Simulation summary

[r2SCAN meta-GGA] NaCuZnGa3 (C2/m, #12): ρ = 5.62 g/cm^3, energy above the convex hull of competing phases = 29 meV/atom, cohesive energy = 2.64 eV/atom, DOS(EF) = 0.13 per eV per atom
[r2SCAN+rVV10] In4As3Te (I-42m, #121), (101) surface plane, terminated by a half layer of As over In: surface energy γ = 0.55 J/m2
[r2SCAN meta-GGA] NbAu4Zn3 (P4/mmm, #123): ⟨q_Bader⟩(Nb) = 1.13 e, ⟨q_Bader⟩(Au) = -0.72 e, ⟨q_Bader⟩(Zn) = 0.58 e
[r2SCAN meta-GGA] Sc4Ir2Au (R-3m, #166), iridium-193 Mössbauer spectra: δIS (Ir, rel. to Ir metal) = 2.31 mm/s
[r2SCAN meta-GGA] CoNi (Pmma): ħω_p (intraband, unscreened) = 6.94 eV, minimum unscreened plasma energy over polarizations = 6.60 eV, plasmonic FOM (−Re ε/Im ε) at 633 nm = 0.55, solar absorptance of an opaque sample = 29 %, T_vis of a 10 nm film = 15 %, hyperbolic spectral bandwidth Δ(ħω) = 0.00 eV
[vdW-DF-cx] SiSeS (P21/c, #14): ρ = 3.13 g/cm^3, energy above the convex hull of competing phases = 7 meV/atom; vs observed: SiSeS (phase not stated): density = 2.67 g/cm³ (orthorhombic, shock-synthesised, X-ray density)
[HSE06+SOC] ZrW2O8 (P-3m1), electrons: maximum PF/τ at 300 K with a Seebeck coefficient of at least 100 μV/K in magnitude = 8.5 ×10¹⁰ W/(m K² s)
[DFT-LDA] MgNi3 (P63/mmc, #194), (0001) surface plane, 6.2 Å thick: surface energy γ = 1.96 J/m2
[HSE06 hybrid DFT] m-hafnium oxide, F_O–Si_Hf pair: magnetic moment (q = +1) = 0 μB, magnetic moment (q = 0) = 1 μB, magnetic moment (q = -1) = 0 μB
[r2SCAN meta-GGA] Ti0.476Mg1.524Rh (I4/mmm), random alloy: average Ti–Ti nearest-neighbor distance = 3.13 Å, mean nearest-neighbor Ti–Mg bond distance = 3.11 Å, mean nearest-neighbor Ti–Rh bond distance = 2.55 Å, average Mg–Mg nearest-neighbor distance = 3.08 Å, mean nearest-neighbor Mg–Rh bond distance = 2.71 Å
[r2SCAN meta-GGA] NaLa2OsO6 (P21/c): electron band mass = 4.80 m_0
[r2SCAN meta-GGA] BaHfN2 (P4/nmm, #129), point defect V_Hf^{×}, in the hafnium-rich limit: unrelaxed defect formation energy = 12.23 eV, net magnetic moment change Δμ = 2 μB